Computed values

Within r2SCAN meta-GGA, Y₃O (P6₃22, No. 182) is found to have a resistivity times mean free path along worst axis of 58.7 ×10⁻¹⁶ Ω m².
Within r2SCAN meta-GGA, YNi₃Sn₂ (P6̄2m, No. 189) is found to have a resistivity times mean free path along worst axis of 38.4 ×10⁻¹⁶ Ω m².
Within r2SCAN meta-GGA, BaPtZn2P (I4mm) is found to have a resistivity times mean free path along worst axis of 17.8 ×10⁻¹⁶ Ω m².
HfTa₂B₄ (Immm, No. 71) was studied in r2SCAN meta-GGA, where its resistivity times mean free path along worst axis equals 27.1 ×10⁻¹⁶ Ω m².